First-principles data

compound & symmetry & method & result \\
\hline
fcc Ag & - & PBEsol & conventional cell volume 66.51 Å³; number of atoms in the cell 4; volume per atom 16.63 Å³ \\
AlAs$_{2}$Ga$_{3}$PSb & Pm & PW91 & volume of the unit cell 194.8 Å³; number of formula units Z 1 \\
Al$_{4}$CN$_{2}$O & I$\bar{4}$2m & PBEsol+D3(BJ) & cell volume V 170.3 Å³; number of formula units Z 2 \\
Co$_{2}$GdIn & Pmma & r2SCAN & volume of the conventional unit cell (8 atoms) 147.4 Å³ \\
CdMg$_{2}$Se$_{5}$Zn$_{2}$ & Imm2 & MACE-MPA-0 (machine-learned potential) & unit cell volume 526.2 Å³; number of formula units Z 2 \\
AgNbO$_{3}$ & R3c & PBEsol & cell volume V (hexagonal axes) 360.0 Å³; number of formula units Z 6 \\
Al$_{7}$AsInLa$_{7}$O$_{24}$ & P1 & r2SCANh & volume of the conventional unit cell 452.8 Å³; number of formula units Z 1 \\
AsIn$_{2}$Sb & I$\bar{4}$2d & LDA & unit-cell volume 480.6 Å³; number of formula units Z 4 \\
Co$_{6}$Mn$_{5}$Si & Immm & r2SCAN & unit-cell volume (Z = 2) 270.5 Å³; volume per atom 11.27 Å³ \\
Ba$_{2}$HfS$_{4}$ & I4/mmm & PBE & unit cell volume (14 atoms) 388.9 Å³ \\
β-Mg$_{2}$O$_{7}$V$_{2}$ & - & PBEsol & cell volume 265.2 Å³; number of formula units Z 2 \\
PdPt & I4$_{1}$/amd & LDA & cell volume 115.9 Å³; number of atoms in the cell 8 \\
AlTiBi2O6 & R3, No. 146 & PBEsol & unit-cell volume (hexagonal axes, 30 atoms) 348.1 Å³; volume per atom 11.60 Å³ \\
CuPd$_{2}$Pt & P4/mmm & r2SCAN+rVV10 & unit cell volume (Z = 1) 56.33 Å³ \\
Cu$_{6}$Pt & R$\bar{3}$ & PBEsol & unit cell volume (hexagonal axes) 250.6 Å³; number of formula units Z 3; volume per atom 11.94 Å³ \\
AsNaZn & P$\bar{6}$m2 & PBEsol & volume of the conventional unit cell (3 atoms) 67.36 Å³; volume per atom 22.45 Å³ \\
GeP$_{8}$Si$_{4}$Sn & Pm & PBE & unit cell volume (14 atoms) 312.9 Å³; volume per atom 22.35 Å³ \\
CHfNTa & P4/mmm & PBEsol & unit-cell volume 44.65 Å³; number of atoms in the cell 4 \\
CPbSc$_{3}$ & Pm$\bar{3}$m & r2SCAN & cell volume (Z = 1) 94.30 Å³ \\
BrIK$_{2}$ & Fm$\bar{3}$m & r2SCAN+rVV10 & unit cell volume 550.4 Å³; number of formula units Z 4; volume per atom 34.40 Å³ \\
HfSb$_{2}$Yb$_{2}$Zr & P$\bar{4}$m2 & r2SCAN+rVV10 & conventional cell volume 152.0 Å³; number of atoms in the cell 6 \\
HgTi2Si2N5 & R-3m & r2SCAN+rVV10 & cell volume V (hexagonal axes, Z = 3) 347.4 Å³; volume per atom 11.58 Å³ \\
Hf$_{2}$InW & P4/mmm & PBEsol & volume of the unit cell (4 atoms) 77.99 Å³; volume per atom 19.50 Å³ \\
CrB-type BNi & - & r2SCAN & volume of the unit cell 63.19 Å³; number of formula units Z 4 \\